DFT results

## BeCdSi2P4 [I-4]
r2SCAN meta-GGA results
static dielectric constant: 11.2

## Ba2HfTiO6 [P4mm]
HSE06 hybrid DFT results
static dielectric constant: 42.9
measured: BaHf0.5Ti0.5O3 (alloy, amorphous): static permittivity = 18 (film, at 100 kHz, as deposited at 400 C, approximate, capacitance-voltage)

## FeON [I4/mmm]
r²SCAN and PBEsol+U results
static dielectric constant: 35.1

## LaAlTe2 [Pm]
DFT (PBEsol) results
remark: doubtful
static dielectric constant: 30.7

## YLiSTe [R-3m]
r2SCAN meta-GGA results
static dielectric constant: 12.9

## Au3NbSe2Te2 [Cmm2]
DFT (PBEsol) results
remark: doubtful
static dielectric constant: 10.9

## Cu2HgSiS4 [Pmn21]
r2SCAN meta-GGA results
static dielectric constant: 12.5

## In2Ta3Cl9 [C2/m]
r²SCAN and r²SCAN+rVV10 results
static dielectric constant: 10.7